DFT results

Task: estimate the DFT-r2SCAN result for monoclinic La3Au8Ga3 (No. 12).
Answer: per-atom electron population of the occupied Ga(4s) states 1.3, band center ε_4s − E_F of occupied Ga states -6.67 eV, per-atom electron population of the occupied Ga(4p) states 2.4 and band center ε_4p − E_F of occupied Ga states -3.20 eV

Task: estimate the r2SCAN+rVV10 result for monoclinic K3AuCl6 (No. 14).
Answer: per-atom electron population of the occupied K(3p) states 6.0, K 3p-band center vs. VBM (occupied states) -11.48 eV, per-atom electron population of the occupied Au(5d) states 9.0, Au 5d-band center vs. VBM (occupied states) -3.68 eV, per-atom electron population of the occupied Cl(3p) states 5.6 and Cl 3p-band center vs. VBM (occupied states) -1.44 eV

Q: What does DFT-r2SCAN give for β-Gd2B4O9?
A: The per-atom electron population of the occupied O(2p) states is 4.9 and the O 2p-band center vs. VBM (occupied states) is -2.94 eV.

Task: estimate the DFT-r2SCAN result for tetragonal BaAgIn5 (No. 123).
Answer: per-atom electron population of the occupied Ba(5p) states 5.9, band center ε_5p − E_F of occupied Ba states -13.51 eV, per-atom electron population of the occupied Ag(4d) states 9.7, band center ε_4d − E_F of occupied Ag states -5.49 eV, per-atom electron population of the occupied In(5s) states 1.4 and band center ε_5s − E_F of occupied In states -5.05 eV

Task: estimate the DFT-r2SCAN result for YAgGa2Al2 (P-3m1).
Answer: per-atom electron population of the occupied Ga(4p) states 2.4, band center ε_4p − E_F of occupied Ga states -3.60 eV, per-atom electron population of the occupied Al(3p) states 2.2 and band center ε_3p − E_F of occupied Al states -4.25 eV

Q: What does r2SCAN+U give for YNi7O12 (Im-3)?
A: The per-atom electron population of the occupied Y(4d) states is 1.1, the band center ε_4d − E_F of occupied Y states is -3.67 eV, the per-atom electron population of the occupied Ni(3d) states is 8.0, the band center ε_3d − E_F of occupied Ni states is -3.98 eV, the per-atom electron population of the occupied O(2p) states is 5.0 and the band center ε_2p − E_F of occupied O states is -3.66 eV.

Task: estimate the DFT-r2SCAN result for trigonal KBiTeO6 (No. 149).
Answer: per-atom electron population of the occupied Te(5s) states 0.7, Te 5s-band center vs. VBM (occupied states) -8.90 eV, per-atom electron population of the occupied Te(5p) states 1.3, Te 5p-band center vs. VBM (occupied states) -4.56 eV, per-atom electron population of the occupied O(2p) states 5.0 and O 2p-band center vs. VBM (occupied states) -1.71 eV

Task: estimate the r2SCAN+rVV10 result for K3Po2S (P-62m).
Answer: per-atom electron population of the occupied K(3p) states 6.0, band center ε_3p − E_F of occupied K states -14.18 eV, per-atom electron population of the occupied Po(6p) states 4.7, band center ε_6p − E_F of occupied Po states -1.46 eV, per-atom electron population of the occupied S(3p) states 4.8 and band center ε_3p − E_F of occupied S states -2.64 eV

Task: estimate the DFT-r2SCAN result for TbFeGe2 (P21/m).
Answer: per-atom electron population of the occupied Ge(4p) states 2.9 and band center ε_4p − E_F of occupied Ge states -3.42 eV

Q: What does DFT-r2SCAN give for rhombohedral ordered MnFe2Ge0.5Si0.5 (No. 166)?
A: The per-atom electron population of the occupied Mn(3d) states is 5.8, the band center ε_3d − E_F of occupied Mn states is -2.54 eV, the per-atom electron population of the occupied Fe(3d) states is 6.9, the band center ε_3d − E_F of occupied Fe states is -2.43 eV, the per-atom electron population of the occupied Ge(4s) states is 1.4 and the band center ε_4s − E_F of occupied Ge states is -10.18 eV.

Task: estimate the DFT-r2SCAN result for monoclinic Nb2RhPt6 (No. 12).
Answer: per-atom electron population of the occupied Nb(4d) states 4.1, band center ε_4d − E_F of occupied Nb states -3.57 eV, per-atom electron population of the occupied Rh(4d) states 8.3, band center ε_4d − E_F of occupied Rh states -3.05 eV, per-atom electron population of the occupied Pt(5d) states 8.9 and band center ε_5d − E_F of occupied Pt states -3.78 eV

Task: estimate the DFT-r2SCAN result for tetragonal Sc2SnO2 (No. 139).
Answer: per-atom electron population of the occupied O(2p) states 4.9 and band center ε_2p − E_F of occupied O states -5.19 eV

Q: What does DFT-r2SCAN give for tetragonal Ba2ThHfO6 (No. 87)?
A: The per-atom electron population of the occupied Ba(5p) states is 5.9, the Ba 5p-band center vs. VBM (occupied states) is -10.90 eV, the per-atom electron population of the occupied Th(6d) states is 1.6, the Th 6d-band center vs. VBM (occupied states) is -2.38 eV, the per-atom electron population of the occupied Th(5f) states is 0.7 and the Th 5f-band center vs. VBM (occupied states) is -1.30 eV.

Task: estimate the DFT-r2SCAN result for hexagonal HfMn6GaGe5 (No. 183).
Answer: per-atom electron population of the occupied Hf(5d) states 3.2, band center ε_5d − E_F of occupied Hf states -2.68 eV, per-atom electron population of the occupied Mn(3d) states 5.9, band center ε_3d − E_F of occupied Mn states -2.07 eV, per-atom electron population of the occupied Ga(4s) states 1.2 and band center ε_4s − E_F of occupied Ga states -6.37 eV

Task: estimate the DFT-r2SCAN result for monoclinic Sr2InTeO6 (No. 14).
Answer: per-atom electron population of the occupied Te(5p) states 1.5, band center ε_5p − E_F of occupied Te states -7.72 eV, per-atom electron population of the occupied O(2p) states 5.0 and band center ε_2p − E_F of occupied O states -4.70 eV

Q: What does r2SCAN+rVV10 give for C6H4Cl2 (P21/c)?
A: The per-atom electron population of the occupied C(2p) states is 3.0, the per-atom electron population of the occupied H(1s) states is 0.7, the H 1s-band center vs. VBM (occupied states) is -5.61 eV, the per-atom electron population of the occupied Cl(3p) states is 5.1 and the Cl 3p-band center vs. VBM (occupied states) is -2.94 eV.

Q: What does DFT-r2SCAN give for tetragonal Ba5Ga2Sb (No. 140)?
A: The per-atom electron population of the occupied Sb(5s) states is 1.8, the band center ε_5s − E_F of occupied Sb states is -8.85 eV, the per-atom electron population of the occupied Sb(5p) states is 4.9 and the band center ε_5p − E_F of occupied Sb states is -2.12 eV.

Q: What does DFT-r2SCAN give for tetragonal Ti2OsPtSb2 (No. 122)?
A: The per-atom electron population of the occupied Ti(3d) states is 2.8, the Ti 3d-band center vs. VBM (occupied states) is -1.63 eV, the per-atom electron population of the occupied Os(5d) states is 7.3, the Os 5d-band center vs. VBM (occupied states) is -2.27 eV, the per-atom electron population of the occupied Pt(5d) states is 9.0 and the Pt 5d-band center vs. VBM (occupied states) is -4.12 eV.

Task: estimate the DFT-r2SCAN result for orthorhombic Zr2Ti3In3 (No. 71).
Answer: per-atom electron population of the occupied In(5p) states 2.5 and band center ε_5p − E_F of occupied In states -2.76 eV

Q: What does r2SCAN+rVV10 give for monoclinic Tl4NpSe4 (No. 12)?
A: The per-atom electron population of the occupied Tl(6s) states is 1.8, the Tl 6s-band center vs. VBM (occupied states) is -4.74 eV, the per-atom electron population of the occupied Tl(6p) states is 1.1, the per-atom electron population of the occupied Np(6d) states is 2.2, the per-atom electron population of the occupied Np(5f) states is 3.9 and the Np 5f-band center vs. VBM (occupied states) is -1.14 eV.

Q: What does DFT-r2SCAN give for rhombohedral Mo8Ga40C (No. 148)?
A: The per-atom electron population of the occupied Mo(4d) states is 5.7, the band center ε_4d − E_F of occupied Mo states is -2.84 eV, the per-atom electron population of the occupied Ga(4s) states is 1.1, the band center ε_4s − E_F of occupied Ga states is -6.57 eV, the per-atom electron population of the occupied Ga(4p) states is 1.9 and the band center ε_4p − E_F of occupied Ga states is -4.18 eV.

Q: What does DFT-r2SCAN give for orthorhombic RbSi2O4(OH) (No. 33)?
A: The per-atom electron population of the occupied O(2p) states is 5.2 and the O 2p-band center vs. VBM (occupied states) is -2.63 eV.

Task: estimate the r2SCAN+rVV10 result for triclinic C10H20I8S4 (No. 2).
Answer: per-atom electron population of the occupied C(2p) states 3.2, per-atom electron population of the occupied H(1s) states 0.7, H 1s-band center vs. VBM (occupied states) -5.85 eV, per-atom electron population of the occupied S(3p) states 3.9, per-atom electron population of the occupied I(5p) states 5.1 and I 5p-band center vs. VBM (occupied states) -1.55 eV

Q: What does DFT-r2SCAN give for In2AlCrS6 (C2/c)?
A: The per-atom electron population of the occupied S(3p) states is 4.7 and the S 3p-band center vs. VBM (occupied states) is -2.71 eV.

Task: estimate the DFT-r2SCAN result for tetragonal Au4Sn2BiSb (No. 139).
Answer: per-atom electron population of the occupied Sb(5p) states 3.4 and band center ε_5p − E_F of occupied Sb states -3.43 eV

Task: estimate the DFT-r2SCAN result for cubic LuTl3 (No. 221).
Answer: per-atom electron population of the occupied Lu(5d) states 2.1, band center ε_5d − E_F of occupied Lu states -2.45 eV, per-atom electron population of the occupied Lu(4f) states 14, band center ε_4f − E_F of occupied Lu states -5.87 eV, per-atom electron population of the occupied Tl(6s) states 1.3 and band center ε_6s − E_F of occupied Tl states -6.29 eV

Q: What does DFT-r2SCAN give for orthorhombic LiMgVO4 (No. 63)?
A: The per-atom electron population of the occupied V(3d) states is 2.9, the V 3d-band center vs. VBM (occupied states) is -3.11 eV, the per-atom electron population of the occupied O(2p) states is 5.0 and the O 2p-band center vs. VBM (occupied states) is -2.07 eV.

Task: estimate the r2SCAN+rVV10 result for monoclinic Cs2HgI2Br2 (No. 11).
Answer: per-atom electron population of the occupied Cs(5p) states 6.0, Cs 5p-band center vs. VBM (occupied states) -6.93 eV, per-atom electron population of the occupied Hg(5d) states 10, Hg 5d-band center vs. VBM (occupied states) -5.73 eV, per-atom electron population of the occupied I(5p) states 5.5 and I 5p-band center vs. VBM (occupied states) -0.92 eV

Q: What does DFT-r2SCAN give for orthorhombic MgPdGa (No. 62)?
A: The per-atom electron population of the occupied Pd(4d) states is 9.4, the band center ε_4d − E_F of occupied Pd states is -3.55 eV, the per-atom electron population of the occupied Ga(4s) states is 1.3, the band center ε_4s − E_F of occupied Ga states is -6.67 eV, the per-atom electron population of the occupied Ga(4p) states is 2.6 and the band center ε_4p − E_F of occupied Ga states is -3.25 eV.

Q: What does DFT-r2SCAN give for tetragonal Sr2Mg4GaSn3 (No. 115)?
A: The per-atom electron population of the occupied Ga(4s) states is 1.6, the band center ε_4s − E_F of occupied Ga states is -5.55 eV, the per-atom electron population of the occupied Ga(4p) states is 2.8, the band center ε_4p − E_F of occupied Ga states is -1.95 eV, the per-atom electron population of the occupied Sn(5s) states is 1.7 and the band center ε_5s − E_F of occupied Sn states is -7.28 eV.

Task: estimate the r2SCAN+U result for NiAlW2O8 (P1).
Answer: per-atom electron population of the occupied O(2p) states 5.0 and O 2p-band center vs. VBM (occupied states) -4.85 eV

Task: estimate the DFT-r2SCAN result for ScMgMo (P4/nmm).
Answer: per-atom electron population of the occupied Sc(3d) states 1.9, band center ε_3d − E_F of occupied Sc states -1.34 eV, per-atom electron population of the occupied Mo(4d) states 5.4 and band center ε_4d − E_F of occupied Mo states -2.05 eV